Compound & Symmetry & System & Functional & Energy of OH on one atom less that at its best other site, in the RPA [eV] \\
\hline
monoclinic Ni-Rh-Bi compound NiRh$_2$Bi$_6$ (001) surface & Cm & sites: 2 & the study of adsorption in the RPA (on RPBE's orbitals and structures) & 0.01 \\